DFT results

Task: estimate the DFT (r2SCAN) result for Hf5Rh3 (space group P4/mmm).
Answer: bulk modulus B_0 165 GPa

Q: What does r²SCAN+U give for NiCoO3 (space group P-1)?
A: The bulk modulus B_0 is 207 GPa.

Task: estimate the DFT (r2SCAN) result for CuCoZr₄P₂ (space group #6).
Answer: bulk modulus B_0 152 GPa

Q: What does DFT (r2SCAN) give for Ru₅NbHf₄ (space group #123)?
A: The bulk modulus B_0 is 216 GPa.